Computed values

r2SCAN meta-GGA gives In₆P₄AsSb [P3m1] ((0001) biaxial strain, ε = -1%) an ε⊥ (normal to the (0001) plane) of 0.541 %.

r²SCAN+D3(BJ) gives Sn3GeS2Se6 [P3m1] (-1.6% biaxial strain in the (0001) plane) an ε⊥ (normal to the (0001) plane) of 1.249 %.

DFT (PBEsol) predicts that UCo3 [R-3m] (+1.5% biaxial strain in the (0001) plane) has an ε⊥ (normal to the (0001) plane) of -1.097 %.

HSE06 hybrid DFT predicts that MnSiO3 [R-3] (-0.8% biaxial strain in the (0001) plane) has an ε⊥ (normal to the (0001) plane) of 0.520 %.

r²SCAN+rVV10 predicts that GeS [P3m1] ((0001) biaxial strain, ε = -1%) has an ε⊥ (normal to the (0001) plane) of 1.157 %.

r2SCAN meta-GGA gives palmierite-type Ba₃Nb₂O₈ [R-3m] ((0001) biaxial strain, ε = +1%) an ε⊥ (normal to the (0001) plane) of -0.665 %.

r2SCAN meta-GGA gives Ga₄In₃P₅As₂ [R3m] ((0001) biaxial strain, ε = -1.5%) an ε⊥ (normal to the (0001) plane) of 0.723 %.

r2SCAN meta-GGA gives Ta₇Co₆ [R-3m] ((0001) biaxial strain, ε = -1%) an ε⊥ (normal to the (0001) plane) of 0.761 %.